DFT results

MnCrO4 (Cmcm) was studied in G₀W₀@r2SCAN, where its minimum spin-conserving direct band gap (r2SCAN+G0W0) equals 1.40 eV, its exchange splitting of the conduction band minimum from G0W0 on top of r2SCAN equals 0.33 eV, its G₀W₀(r²SCAN) bandgap equals 1.40 eV and its valence band edge spin splitting (G0W0 on r2SCAN) equals 2.53 eV. monoclinic double perovskite CrSr2SbO6 (C2/m, no. 12) was studied in G₀W₀@r2SCAN, where its minimum spin-conserving direct band gap (r2SCAN+G0W0) equals 3.43 eV, its exchange splitting of the conduction band minimum from G0W0 on top of r2SCAN equals 0.00 eV, its G₀W₀(r²SCAN) bandgap equals 3.43 eV and its valence band edge spin splitting (G0W0 on r2SCAN) equals 0.00 eV.